Q: What does r2SCAN+rVV10 give for melt-quenched amorphous SiCaON (33.8 at.% Si, 10.1 at.% Ca, 12.9 at.% O and 43.2 at.% N) (remark: a learned potential made the glass)?
A: The density ρ is 2.961 g/cm^3, the Young's modulus (Y) is 159.792 GPa, the ⟨CN_cation⟩ is 4.488, the bond length (mean) is 1.966 angstrom and the E_form is -1.618 eV/atom.

Task: estimate the r2SCAN+rVV10 result for melt-quenched amorphous aluminum titanium silicon lanthanum oxide (Ti/(Al+Ti+Si+La) = 0.33, Si/(Al+Ti+Si+La) = 0.17, La/(Al+Ti+Si+La) = 0.06) (remark: a learned potential made the glass).
Answer: density ρ 3.53 g/cm^3

Task: estimate the r2SCAN+rVV10 result for ZnGaAsS (Pmn21).
Answer: density ρ 4.80 g/cm^3, E_hull (compound itself excluded from the hull) 38 meV per atom and cohesive energy per atom 3.38 eV/atom

Task: estimate the r2SCAN result for Ba4MnNi3As4N2 (P1) (remark: doubtful).
Answer: density ρ 6.112 g/cm^3, mean distance to the closest neighbouring atom 2.268 angstrom, unit-cell edge length a 6.256 angstrom, b lattice parameter 6.730 angstrom, c 8.258 angstrom and average nearest-neighbor distance for nickel atoms 1.797 angstrom

Task: estimate the r2SCAN result for Ba8SiO6 (I4/mmm).
Answer: density ρ 5.41 g/cm^3, E_hull (compound itself excluded from the hull) 33 meV per atom and cohesive energy per atom 4.81 eV/atom

Q: What does r2SCAN give for RbW2O6 (R3m)?
A: The density ρ is 6.65 g/cm^3, the E_hull (compound itself excluded from the hull) is 42 meV per atom and the cohesive energy per atom is 6.06 eV/atom.

Q: What does PBEsol give for cubic cobalt(II) oxide (Fm-3m) (-1.6% (110) biaxial strain) (remark: not the ground state)?
A: The density ρ is 6.900 g/cm^3, the mean distance to the closest neighbouring atom is 2.046 angstrom, the smallest first-neighbour distance of cobalt is 2.046 angstrom, the longest Co bond length in the first coordination shell is 2.100 angstrom and the strain perpendicular to the (110) plane is 3.542 %.
In experiments on unstrained CoO (Fm-3m), the density is 6.46 g/cm³.

Task: estimate the r2SCAN+rVV10 result for MoSSe (P21/m).
Answer: density ρ 5.812 g/cm^3, mean distance to the closest neighbouring atom 2.449 angstrom, unit-cell edge length a 5.905 angstrom, b lattice parameter 3.229 angstrom, c 6.203 angstrom and lattice angle β of the conventional cell 90.47 deg

Q: What does r2SCAN give for CdSc4Hf(AsO4)6 (C2)?
A: The density ρ is 5.70 g/cm^3, the E_hull (compound itself excluded from the hull) is 21 meV per atom and the cohesive energy per atom is 5.32 eV/atom.

Task: estimate the r2SCAN result for KLi3TiO4 (P-1).
Answer: density ρ 2.71 g/cm^3, E_hull (compound itself excluded from the hull) -29 meV per atom and cohesive energy per atom 4.94 eV/atom

Q: What does r2SCAN+U give for Mn4Os2O9 (P-3c1)?
A: The density ρ is 7.31 g/cm^3.

Q: What does r2SCAN give for TiNb2O4 (P-1)?
A: The density ρ is 5.83 g/cm^3, the E_hull (compound itself excluded from the hull) is 31 meV per atom, the cohesive energy per atom is 6.82 eV/atom and the N(EF) is 0.09 per eV per atom.